DFT results

[r2SCAN shifted to the HSE06 gap] RbCs2PO4 (Imm2): refractive index at 589 nm (along a) = 1.64, refractive index at 589 nm (along b) = 1.63, refractive index at 589 nm (along c) = 1.64
[r2SCAN meta-GGA] Y3Mg2RhPt2Zn (Amm2): states at Fermi level with spin-orbit coupling = 0.56 per eV per atom, cohesive energy with spin-orbit coupling = 4.53 eV/atom
[r2SCAN+rVV10] R-3m TlSbTe2(0001) on P63mc ZnS(0001)A [4H polytype]: work of separation = 0.31 J/m², shortest distance across = 2.67 Å, interface dipole = -0.57 eV
[r2SCAN+rVV10] ZnAl2Te2Se2 (C2): electrons per atom (filled shells, Zn 3d) = 10, band centre from the valence band top (filled shells, Zn 3d) = -6.78 eV, electrons per atom (filled shells, Al 3p) = 1.7, electrons per atom (filled shells, Te 5s) = 1.7, band centre from the valence band top (filled shells, Te 5s) = -10.81 eV, electrons per atom (filled shells, Te 5p) = 4.5
[PET-MAD-S 1.6 (machine-learned potential)] BiAgSr (P63mc): formation energy = -0.7 eV/atom
[r2SCAN + SOC] V4PdSe8 (F-43m): orbital moments (spins along a, Pd) = 0.026 μB, orbital moments (spins along a, V) = -0.017 μB
[r2SCAN meta-GGA] AlZn3Rh4 (P4/mmm): interband ε2 (3 eV) = 12, interband ε2 (5 eV) = 4.3
[r2SCAN+rVV10 shifted to the HSE06 gap] K2Ni3Te4 (Fmmm): refractive index at 589 nm (along a) = 3.99, refractive index at 589 nm (along b) = 4.06, refractive index at 589 nm (along c) = 3.67
[r2SCAN meta-GGA] InMn2Sc6 (Immm): volume = 22 Å³/atom
[r2SCAN meta-GGA] Na2CaV4O12 (P4/nbm): rms displacement at 298 K (O, c) = 0.110 Å, rms displacement at 298 K (O, perpendicular to c) = 0.110 Å
[r2SCAN meta-GGA] Ca2RhIr3P4 (P-4m2): reflectance (450 nm) = 39 %, reflectance (550 nm) = 50 %, reflectance (633 nm) = 55 %, reflectance (650 nm) = 56 %
[r2SCAN meta-GGA] In7Pt4Sr3 (C2/m): formation energy = -0.8 eV/atom
[r2SCAN meta-GGA] W2InN5 (P2/m): volume = 16 Å³/atom
[r2SCAN meta-GGA] SnAlV6 (Pm-3): unscreened plasma energy of free electrons = 2.00 eV, lowest plasmon = 18.63 eV, sunlight absorbed by an opaque piece = 42 %, daylight through a 10 nm film = 16 %, mean interband ε2 from 800 to 2500 nm = 42
[r2SCAN meta-GGA] CaPO3 (P21/c): elastic constant (C46) = 1.9 GPa
[r2SCAN+U] Ruddlesden–Popper V2Sr3O7, Sr 3d5/2 XPS peak: binding energy from the valence band top = 133.08 eV